| Formula | Symmetry | Theory | Result |
|---|---|---|---|
| TaV2Si6 | No. 21 | r2SCAN+SOC | unit cell volume 237.6 Å³; number of atoms in the cell 18 |
| SrMgPF | No. 164 | r2SCAN | volume of the unit cell (Z = 18) 1481 Å³; volume per atom 20.57 Å³ |
| Sr2FePtSn6 | No. 38 | BEEF-vdW | unit cell volume 532.2 Å³; number of formula units Z 2; volume per atom 26.61 Å³ |
| T′-La2CuO4 | - | MACE-MPA-0 (machine-learned potential) | conventional cell volume 205.4 Å³; number of formula units Z 2; volume per atom 14.67 Å³ |
| Ni4AgAuSn2 | No. 123 | MACE-MPA-0 (machine-learned potential) | unit-cell volume 118.0 Å³; number of atoms in the cell 8; volume per atom 14.75 Å³ |
| WMoN2 | No. 194 | PET-MAD-S 1.6 (machine-learned potential) | conventional cell volume 80.67 Å³; number of formula units Z 2 |
| BaSb | No. 194 | r2SCAN+rVV10 | cell volume V (8 atoms) 340.5 Å³ |
| TaNbWMo3 | No. 6 | PET-OMat-S (machine-learned potential) | unit cell volume 99.40 Å³; number of formula units Z 1 |
| HfS2 | I41/amd | PBE | volume of the conventional unit cell (12 atoms) 286.4 Å³ |
| Ag2Ni3In | No. 166 | r2SCAN | conventional cell volume (hexagonal axes) 262.7 Å³; number of atoms in the cell 18; volume per atom 14.59 Å³ |
| ScSbSe3 | No. 62 | r2SCAN+D4 | conventional cell volume 528.2 Å³; number of formula units Z 4 |
| BiSbSe2I2 | Pmn21 | PET-OMat-S+D3(BJ) (machine-learned potential) | conventional cell volume (12 atoms) 375.3 Å³; volume per atom 31.27 Å³ |